compound & symmetry & case & method & remark & result \\
\hline
monoclinic ZrO$_{2}$ & - & Ca$_{Zr}$-Nb$_{Zr}$ complex & r²SCAN & the host may rearrange around Ca_Zr–Nb_Zr(+1) & metastable (1+/0) CTL above the VBM 0.54 eV \\
monoclinic HfO$_{2}$ & P2$_{1}$/c & V$_{Hf}$-Li$_{i}$ complex & HSE06 & - & metastable (1-/2-) CTL above the VBM 2.04 eV; metastable (1-/2-) CTL below the CBM 3.65 eV \\
hexagonal La2O3 & P-3m1 & Si on La's site next to a vacancy of La & r²SCAN & Si_La–v_La can rearrange into a lower defect & metastable (1-/2-) CTL above the VBM 0.36 eV \\